Within PW91, ZnTe (#216) is found to have a unit cell volume (8 atoms) of 233.1 Å³.
ordered W$_{1.5}$Mo$_{1.5}$Pt (#115) was studied in DFT (PBEsol), where its unit cell volume (8 atoms) equals 122.1 Å³ and its volume per atom equals 15.26 Å³.
Within DFT (r2SCAN), ScSi$_{2}$ (#63) is found to have a unit cell volume of 202.1 Å³ and a number of atoms in the cell of 12.
CdZnSSe (Amm2) was studied in rev-vdW-DF2, where its unit cell volume equals 166.6 Å³, its number of atoms in the cell equals 8 and its volume per atom equals 20.83 Å³.